At the r2SCAN level, ordered Mg₀.₆₂₅Hg₀.₃₇₅ (space group P6₃/mcm, hexagonal) shows a Drude plasma frequency of 5.34 eV, a √⟨v_F²⟩ of 9.34 ×10⁵ m/s, an electrical resistivity times electron MFP of 17.2 ×10⁻¹⁶ Ω m², a minimum unscreened plasma frequency of 5.15 eV, a plasma frequency along the direction where it is highest of 5.69 eV and a resistivity × MFP along the best axis of 15.0 ×10⁻¹⁶ Ω m².

At the r2SCAN level, intermetallic NiRh₂In₃ (space group P3̄m1, trigonal) shows a Ni 3d partial density of states at the Fermi level per eV per Ni atom of 0.73, a Rh 4d partial density of states at the Fermi level per eV per Rh atom of 0.66, an In 5s partial density of states at the Fermi level per eV per In atom of 0.025 and an In 5p partial density of states at the Fermi level per eV per In atom of 0.23.

According to r2SCAN, intermetallic HfZrPd₄Zn₂ (space group P4/mmm, tetragonal) has a CIELAB lightness L* of 65, an a* coordinate in CIELAB color space of 3, a b* of -3 and a CIE 1976 a,b chroma of 4.

At the r2SCAN level, intermetallic VCrIr₆ (space group P6̄m2, hexagonal) shows a mean atomic volume of 13.7 Å³ per atom.

According to r2SCANh, fcc PdH has an elastic constant C33 of 215 GPa, an elastic constant C44 of 66.8 GPa and an elastic constant C66 of 66.8 GPa.

According to r2SCAN+U, BiNi₂BP₂O₁₀ (space group P2₁/m, monoclinic) (T = 300 K) has a cubic anharmonicity of the forces at classical thermal amplitudes as a percentage of the harmonic term of 13, a percent 4-phonon contribution to τ⁻¹ of heat-carrying phonons of 8 and a percentage of κ_lat carried by phonon coherences of 12.

At the HSE06 level, NH₄CdCl₃ (space group Pnma, orthorhombic) shows a calculated Eg of 5.10 eV.

According to r2SCAN, a (101̄1)-oriented surface of barium silver fluoride (BaAg₆F₁₂) (space group R3̄m, rhombohedral) (terminated by Ag (out of AgF₂), with 2 F (out of AgF₂) and 2 F beneath) has an Ag surface-atom displacement along the outward normal, referenced to the slab center of -0.42 Å.

According to r2SCAN+rVV10, rubidium silver thorium chloride (RbAgThCl₆) (space group P3̄1c, trigonal) has a calculated Eg of 3.94 eV.

At the r2SCAN level, magnesium rhodium germanide (Mg₂Rh₂Ge) (space group Immm, orthorhombic) (remark: metallic, and in good metals electrons carry most of the heat) shows a B/G ratio of 2.49, a compressional wave velocity of 5.05 km/s, a vt of 2.58 km/s, an average sound velocity of 2.90 km/s, a TD of 336 K and a lower limit of lattice thermal conductivity of 0.87 W/m·K.

At the MACE-MPA-0 (machine-learned potential) level, intermetallic Hf₂Au₃Cu (space group P4mm, tetragonal) shows a min. optical phonon freq. at Γ (imag. as negative) of 58.14 cm^-1.

According to r2SCAN, Sn4H8N2S2 (space group C2/c) has a calculated direct band gap of 2.112 eV.